DFT results

W10O3N15 [P3m1] by HSE06 → Young's modulus calculated with HSE06 327 GPa, elastic shear modulus μ at the HSE06 level 125 GPa, HSE06 bulk modulus 287 GPa, longitudinal acoustic impedance ρv_L 73.7 MRayl